We ran DD-PBE0 on Sr2TeBr2 (No. 166) and found that its calculated band gap is 4.41 eV.
When the potassium zinc oxide K2ZnO2 (No. 72) is calculated with hybrid DFT (HSE06), the calculated band gap is 3.71 eV.
We ran hybrid DFT (HSE06) on CeK2SbSe4 (No. 10) and found that its calculated band gap is 1.92 eV.
We ran HSE12s on hcp Cd (P63/mmc) and found that its calculated band gap is 0.00 eV. In the lab, it shows a band gap of 0 eV (a metal, no gap).
When GeSe2S (No. 9) is calculated with hybrid DFT (HSE06), the calculated band gap is 2.31 eV.
When the copper palladium fluoride Cu2PdF6 (No. 15) is calculated with hybrid DFT (HSE06), the calculated band gap is 2.94 eV.
When NiPd2Te6 (P-31m) is calculated with r2SCAN+rVV10, the calculated band gap is 0.00 eV.
When BaCaTe4 (P4/nbm) is calculated with hybrid DFT (HSE06), the calculated band gap is 0.85 eV.
When Rh2MnTeO8 (No. 10) is calculated with hybrid DFT (HSE06), the calculated band gap is 0.00 eV.
When CoCuTeO6 (No. 7) is calculated with r2SCAN+U, the calculated band gap is 0.79 eV.
When PbSnGe2Te6 (No. 149) (+0.5% biaxial strain in the (0001) plane) is calculated with HSE12s+SOC, the calculated band gap is 0.00 eV.
We ran DFT (r2SCAN) on RhSbS (Pmn21) (-1.5% uniaxial strain along [100]) and found that its calculated band gap is 0.00 eV.